First-principles data

[Boltzmann equation in r2SCAN] AgIn₂AsTe₂ (space group I4̄m2) (remark: without scattering by electrons): ratio of the best direction's lattice thermal conductivity to the worst's at 300 K by the Boltzmann equation in r2SCAN = 1.68, lattice thermal conductivity in its worst direction at 300 K by the Boltzmann equation in r2SCAN = 1.72 W/(m K), mean lattice thermal conductivity in r2SCAN at 300 K = 2.5 W/(m K)
[Boltzmann equation in r2SCAN] Y₂Sc₂Tl₂O (space group I4/mmm) (remark: without scattering by electrons; metallic, and in good metals electrons carry most of the heat; the lattice part leaves out scattering by electrons, so may be too high): ratio of the best direction's lattice thermal conductivity to the worst's at 300 K by the Boltzmann equation in r2SCAN = 3.21, lattice thermal conductivity in its worst direction at 300 K by the Boltzmann equation in r2SCAN = 2.64 W/(m K), mean lattice thermal conductivity in r2SCAN at 300 K = 6.53 W/(m K)
[Boltzmann equation in r2SCAN] Cu₂AlBS₄ (space group I4̄): ratio of the best direction's lattice thermal conductivity to the worst's at 300 K by the Boltzmann equation in r2SCAN = 1.21, lattice thermal conductivity in its worst direction at 300 K by the Boltzmann equation in r2SCAN = 6.60 W/(m K), mean width of the phonons, as a share of their frequency, in r2SCAN at 300 K = 2.0 %, mean lattice thermal conductivity at 300 K by the Boltzmann equation in r2SCAN = 7.07 W/(m K)
[Boltzmann equation in r2SCAN] GeSe₂ (space group Fd3̄m) (remark: without scattering by electrons): ratio of the best direction's lattice thermal conductivity to the worst's at 300 K by the Boltzmann equation in r2SCAN = 1.00, lattice thermal conductivity in its worst direction at 300 K by the Boltzmann equation in r2SCAN = 2.26 W/(m K), mean lattice thermal conductivity at 300 K by the Boltzmann equation in r2SCAN = 2.26 W/(m K)
[Boltzmann equation in r2SCAN] CuIn3Sb2Te2 (space group P-4m2) (remark: without scattering by electrons): ratio of the best direction's lattice thermal conductivity to the worst's at 300 K by the Boltzmann equation in r2SCAN = 1.32, lattice thermal conductivity in its worst direction at 300 K by the Boltzmann equation in r2SCAN = 5.64 W/(m K), mean lattice thermal conductivity at 300 K by the Boltzmann equation in r2SCAN = 6.83 W/(m K)